Simulation summary

Mn2RuSi (space group F-43m, no. 216) / r2SCAN / compression modulus: 150 GPa
Fm-3m YN(100) on F-43m CdS(110) / r2SCAN+rVV10 with HSE06 band edges / valence band offset (YN relative to CdS): 0.97 eV / conduction band offset (YN relative to CdS): -0.08 eV
Br2La4PSi (space group P2/m, no. 10) / r2SCAN+rVV10 / real permittivity ε′ at 633 nm: 2.7 / imaginary relative permittivity (2nk) at 633 nm: 4.4
Cd2Cl9MgRb3 (space group P-3m1, no. 164) / HSE06 / calculated band-gap energy: 4.14 eV
Sr2MgO2ClBr (space group I4mm) / PBEsol+D3 / cell volume per atom: 18.2 Å³ per atom
Si0.96875Ge0.03125/Si0.90625Sn0.09375 on Ge(001) / HSE06+SOC / conduction band offset (Si0.90625Sn0.09375 relative to Si0.96875Ge0.03125): 0.176 eV / valence band offset (Si0.96875Ge0.03125 relative to Si0.90625Sn0.09375): -0.0750 eV / calculated E_g(Si0.96875Ge0.03125): 0.460 eV
Cd5S2Te4Zn (space group Cm, no. 8), biaxially strained by -1.5% in the (001) plane / MN15 / calculated band-gap energy: 2.32 eV
BrI3Zr2 (space group Pmn2_1, no. 31) / r2SCAN+rVV10 / nearest-neighbour bond length d(Zr–Br): 2.83 Å / nearest-neighbour bond length d(Zr–I): 2.90 Å
BaSrF2 (space group R-3m), at 300 K / r2SCAN / frequency below which phonons contribute 50% of κ_L: 42 cm-1 / frequency below which phonons contribute 90% of κ_L: 88 cm-1
AlCu2InS2Se2 (space group C2, no. 5), holes / r2SCAN+SOC (remark: The undoped crystal's own electrons and holes change the coefficient by 10 μV/K or more up to 10¹⁸ per cm³ at 900 K, and the second set's often at heavier doping and lower temperature too. Those values hang on the gap, and on giving electrons and holes the same relaxation time. r2SCAN usually makes a gap too narrow. HSE06 gives these bands a gap of 1.71 eV) / Seebeck coefficient S at T = 900 K and doping concentration 1e+18 cm⁻³: 323 uV/K / Seebeck coefficient S at T = 900 K and doping concentration 1e+19 cm⁻³: 588 uV/K / Seebeck coefficient S at T = 900 K and doping concentration 1e+20 cm⁻³: 398 uV/K / Seebeck coefficient S at T = 900 K and doping concentration 1e+21 cm⁻³: 207 uV/K
AsBa2CdP (space group Cmc2_1, no. 36) / r2SCAN+rVV10 / highest principal lattice thermal conductivity (LTC) at 300 K from an r2SCAN phonon BTE calculation: 2.42 W/(m·K)
Ba2Ge2AsP3 (space group C2), +1.6% uniaxial strain along [001] / vdW-DF-C09 / cell volume per atom: 26.1 Å³ per atom